Simulation summary

1. ordered IrSi0.5Ge1.5 (Pm, No. 6): DFT-PBEsol incompressibility 159 GPa
2. Y8SiSe3S4 (R-3m, No. 166): DFT-r2SCAN stiffness coefficient c11 151 GPa, stiffness coefficient c12 45.0 GPa, stiffness coefficient c13 62.9 GPa, stiffness coefficient c33 136 GPa, stiffness coefficient c44 71.9 GPa, stiffness coefficient c14 -26.1 GPa
3. Al4BaO7 (Pnma, No. 62): DFT-r2SCAN energy above the ground-state hull 40 meV atom⁻¹, cohesion energy 6.31 eV per atom, density ρ 3.66 g/cm3
4. tetragonal ZnGeAs2 (100)/tetragonal CdSnP2 (100) stack, lattice match 2: r2SCAN+rVV10 with HSE06 band edges (remark: not checked against measurements) VBM of the film relative to the substrate 0.45 eV, CBM of the film relative to the substrate 0.27 eV
5. UFe3B2 (P6/mmm): DFT-r2SCAN net magnetization 0.20 μB/atom
6. ordered Ta0.5Nb0.5Mo3 (P4/mmm, No. 123): DFT-r2SCAN unscreened Drude ħω_p 7.18 eV, position of the lowest plasmon resonance 11.09 eV, LSPR quality factor −ε′/ε″ (λ = 633 nm) 0.08, solar absorptance of an opaque sample 33 %, daylight transmittance of a 10 nm film 16 %, bandwidth of hyperbolic dispersion 0.00 eV
7. B20 AlPt: N12 (remark: doubtful) DOS within ~0.4 eV of E_F 0.200 states/eV per atom
8. ZrSc3C3O (Pmmm, No. 47): DFT-r2SCAN E_f -1.41 eV per atom
9. Nb3Ag/a-HfSiO4: r2SCAN with HSE06 band edges (remark: a learned potential made the glass; doubtful) Schottky barrier Φ_p 4.62 eV
10. LaNi9Si3 (C2/m): DFT-r2SCAN unscreened Drude ħω_p 2.66 eV, minimum principal-axis bare plasma energy ħω_p,min 2.44 eV, position of the lowest plasmon resonance 15.61 eV, LSPR quality factor −ε′/ε″ (λ = 633 nm) 0.25, solar absorptance of an opaque sample 38 %, daylight transmittance of a 10 nm film 24 %
11. Sn3GaPt2Ba2 (Cm, No. 8): DFT-r2SCAN ε_2^inter(3 eV) 11, ε_2^inter(5 eV) 6.5
12. NiBi2/ZnO (10-10) contact: r2SCAN with HSE06 band edges (remark: this method failed its lab check) Schottky barrier Φ_n 0.15 eV, Schottky barrier Φ_p 2.35 eV
13. Ti5HfC3N3 (P4mm, No. 99): PET-MAD-S 1.6 (machine-learned potential) cell volume per atom 10.3 A^3/atom
14. Mn3Li4O7 (P-1, No. 2): r2SCAN+U E_f -2.16 eV per atom
15. a-Ge0.8Sc0.2O1.9 on top of GaN: r2SCAN with hybrid band edges (remark: a learned potential made the glass; this method failed a lab check: barrier for electrons) CBM of the insulator relative to the semiconductor 1.082 eV
16. cubic LiCl (100)/tetragonal CuGaS2 (101) stack, lattice match 2: r2SCAN+rVV10 with HSE06 band edges VBM of the film relative to the substrate -2.79 eV, CBM of the film relative to the substrate 2.92 eV
17. (11-20) NiCo5Rh surface (R3m, No. 160), 3.8 Å thick film: DFT-PBEsol γ_surf 2.74 J m-2
18. Rh2BaB2 (I4/mmm, No. 139): DFT-r2SCAN average linear coefficient of thermal expansion (CTE) at 100 K 5.7 ppm/K, average linear coefficient of thermal expansion (CTE) at 200 K 7.8 ppm/K, average linear coefficient of thermal expansion (CTE) at 300 K 8.8 ppm/K, average linear coefficient of thermal expansion (CTE) at 400 K 9.3 ppm/K, average linear coefficient of thermal expansion (CTE) at 500 K 9.5 ppm/K, average linear coefficient of thermal expansion (CTE) at 700 K 9.8 ppm/K
19. PtSnTe (Pca21), As on Te's site, in the growth that favours it most: r2SCAN with HSE06 band edges energy of formation for net charge 0 with the electron chemical potential at the VBM 0.75 eV, energy of formation for net charge -1 with the electron chemical potential at the VBM 0.76 eV
20. Cr2MnSe3S (Cm, No. 8): DFT-r2SCAN dE_g/dP -7.4 meV/GPa, calculated band-gap deformation potential dE_g/d ln V 0.47 eV, calculated a_V (lowest direct gap) 0.73 eV, volume dependence of the magnetic moment, ∂ln m/∂ln V 0.35, B 63.1 GPa
21. Sm3O7P (P2_1/c, No. 14): DFT-r2SCAN (remark: 4f moments left out) net magnetization 0.00 μB/atom
22. Ba2CuScO4 (P4/mmm): DFT-r2SCAN cell volume per atom 17.0 A^3/atom
23. Ir2RhNi2 (P-3m1, No. 164): r2SCAN with spin–orbit coupling Ni orbital magnetic moment (spin quantization axis along c) 0.054 Bohr magnetons, Ir orbital magnetic moment (spin quantization axis along c) -0.009 Bohr magnetons, m_L(Ir) with spins along the a direction 0.000 Bohr magnetons
24. AuSc3 (Immm, No. 71): DFT-r2SCAN unscreened Drude ħω_p 3.49 eV, minimum principal-axis bare plasma energy ħω_p,min 2.46 eV, position of the lowest plasmon resonance 12.53 eV, LSPR quality factor −ε′/ε″ (λ = 633 nm) 0.18, solar absorptance of an opaque sample 43 %, daylight transmittance of a 10 nm film 33 %